{"compound": "SrPt2In7", "space_group": "I4/mmm", "method": "r2SCAN meta-GGA", "nearest neighbours (Pt–In) [Å]": 2.77, "nearest neighbours (Sr–In) [Å]": 3.25}
{"compound": "V5Mo4Al", "space_group": "P4/mmm", "method": "r2SCAN meta-GGA", "nearest neighbours (V–Mo) [Å]": 2.59, "nearest neighbours (V–Al) [Å]": 2.68}